Simulation summary

rev-vdW-DF2 gives B2NSb [P-6m2] a volume of the conventional unit cell (Z = 1) of 62.85 Å³ and a volume per atom of 15.71 Å³. r²SCAN gives CoRh2Se6 [C2/m] a volume of the conventional unit cell (Z = 2) of 334.8 Å³. r²SCAN+rVV10 gives GdBi17Te17Se18S [Cm] a volume of the conventional unit cell (108 atoms) of 3471 Å³. PET-OMat-S (machine-learned potential) gives AuHfZnZr [P4mm, no. 99] a volume of the conventional unit cell of 76.61 Å³ and a number of atoms in the cell of 4. r²SCAN predicts that 36H-carborundum [P3m1, no. 156] has a volume of the conventional unit cell of 743.8 Å³, a number of formula units Z of 36 and a volume per atom of 10.33 Å³. PBEsol predicts that CHfN₃Ta₃ [Amm2, no. 38] has a volume of the conventional unit cell (Z = 2) of 173.7 Å³. r²SCAN predicts that full-Heusler AlFe₂Ta has a volume of the conventional unit cell (16 atoms) of 201.9 Å³. PET-OMat-S (machine-learned potential) predicts that Cu₂IP [R3̄m, no. 166] has a volume of the conventional unit cell (hexagonal axes, Z = 3) of 219.5 Å³ and a volume per atom of 18.30 Å³. HSE06+D3(BJ) gives C₄H₁₂I₂CuN₂₀ [P4nc, no. 104] a volume of the conventional unit cell of 950.2 Å³, a number of formula units Z of 2 and a volume per atom of 12.18 Å³. SevenNet-0 (machine-learned potential) gives Fe₃MoNb₂ [R3̄m, no. 166] a volume of the conventional unit cell (hexagonal axes) of 256.0 Å³ and a number of formula units Z of 3. HSE06 gives GaGe₂SnSr₂Zn₄ [Amm2, no. 38] a volume of the conventional unit cell (20 atoms) of 431.8 Å³. r²SCAN gives HgY [Pm3̄m, no. 221] a volume of the conventional unit cell of 51.11 Å³, a number of formula units Z of 1 and a volume per atom of 25.55 Å³.